DFT results

r²SCAN gives Na<sub>3</sub>Cu<sub>2</sub>IrO<sub>6</sub> (space group C2/m) a conduction-band effective mass along a of 0.59 m₀ and an electron effective mass along [010] of 0.70 m₀.